Computed values

At the PBE level, ordered Ba0.5Ca0.5TiO3 (space group No. 187) shows a cell volume (10 atoms) of 140.9 Å³.

At the PBEsol level, SiGe9 (space group I-4m2) shows a cell volume of 450.1 Å³, a number of atoms in the cell of 20 and a volume per atom of 22.50 Å³.

At the SevenNet-l3i5 (machine-learned potential) level, PrAg7O12 (space group Im-3) shows a cell volume (40 atoms) of 513.9 Å³.

According to r2SCAN, Cu3Au-type Ir3Sc has a cell volume (Z = 1) of 60.37 Å³.

According to PBEsol, fcc Ru has a cell volume (4 atoms) of 53.47 Å³.

According to r2SCAN, In4PtPd3 (space group No. 229) has a cell volume (Z = 2) of 279.8 Å³.

At the r2SCAN level, AgCaAs (space group No. 189) shows a cell volume of 192.2 Å³, a number of atoms in the cell of 9 and a volume per atom of 21.36 Å³.

According to LDA, RuCu3Al3 (space group R3m) has a cell volume (hexagonal axes, 21 atoms) of 270.3 Å³.

According to PBEsol, InBSb2 (space group No. 160) has a cell volume (hexagonal axes) of 303.7 Å³, a number of formula units Z of 3 and a volume per atom of 25.30 Å³.

At the rigid-ion Morse (force field) level, SnO2 (space group No. 227) shows a cell volume (Z = 16) of 727.0 Å³.

According to EAM (force field), Ni6Pt3Pd (space group No. 6) has a cell volume of 122.6 Å³, a number of atoms in the cell of 10 and a volume per atom of 12.26 Å³.

According to r2SCAN, In2B2PAs3 (space group No. 8) has a cell volume (Z = 2) of 315.1 Å³.

At the r2SCAN+D3(BJ) level, ScGeSe3 (space group No. 148) shows a cell volume (hexagonal axes) of 742.6 Å³ and a number of formula units Z of 6.

According to r2SCAN, V (space group No. 229) has a cell volume of 26.94 Å³ and a number of atoms in the cell of 2.

At the PET-MAD-S 1.6 (machine-learned potential) level, Al3Ga3B2P8 (space group No. 160) shows a cell volume (hexagonal axes) of 870.7 Å³, a number of formula units Z of 3 and a volume per atom of 18.14 Å³.

According to GFN1-xTB (tight binding), In3GaAl3P7 (space group R3m) has a cell volume (hexagonal axes, 42 atoms) of 987.3 Å³.

According to r2SCAN, NiSnB2O6 (space group No. 148) has a cell volume (hexagonal axes) of 282.9 Å³ and a number of formula units Z of 3.

At the RPBE level, SrPbTi2O6 (space group I-42m) (remark: doubtful) shows a cell volume (Z = 2) of 253.8 Å³.

According to HSE06, LaTiAs2 (space group R-3m) has a cell volume (hexagonal axes, Z = 3) of 267.2 Å³.

According to r2SCAN+U, CrAuCuO5 (space group No. 11) has a cell volume of 447.4 Å³ and a number of atoms in the cell of 32.

According to r2SCAN+D3(BJ)-ATM, CdCuAgSiSe4 (space group No. 82) has a cell volume of 378.1 Å³, a number of atoms in the cell of 16 and a volume per atom of 23.63 Å³.

According to optB86b-vdW, ZnWO4 (space group P2/c) has a cell volume (Z = 2) of 133.0 Å³.

At the r2SCAN level, Al3YO6 (space group No. 148) shows a cell volume (hexagonal axes, Z = 3) of 314.4 Å³ and a volume per atom of 10.48 Å³.

According to rSCAN, purple plague (Al2Au) (space group No. 225) has a cell volume of 217.9 Å³ and a number of formula units Z of 4.

At the EAM (force field) level, Pt8Zr (space group No. 139) shows a cell volume (18 atoms) of 287.7 Å³.

According to PET-OMAD-S (machine-learned potential), MoWTi2Si4 (space group No. 25) has a cell volume of 114.9 Å³, a number of formula units Z of 1 and a volume per atom of 14.36 Å³.

At the SevenNet-0 (machine-learned potential) level, Li2SiTeO6 (space group No. 146) shows a cell volume (hexagonal axes, Z = 3) of 306.4 Å³.

According to PET-OMat-S (machine-learned potential), ordered Sn0.125Si0.375Ge0.5 (space group No. 25) has a cell volume (8 atoms) of 189.4 Å³.

According to SevenNet-l3i5 (machine-learned potential), ReTa5 (space group No. 123) has a cell volume of 105.7 Å³ and a number of atoms in the cell of 6.

At the MACE-MPA-0+D3(BJ) (machine-learned potential) level, Al4Te2SeS (space group P3m1) shows a cell volume of 211.0 Å³, a number of formula units Z of 1 and a volume per atom of 26.38 Å³.

At the SevenNet-l3i5 (machine-learned potential) level, PtSmSi3 (space group No. 107) shows a cell volume of 179.4 Å³ and a number of formula units Z of 2.

At the PBEsol level, TaMn2AlB4 (space group Pmmm) shows a cell volume (8 atoms) of 73.41 Å³.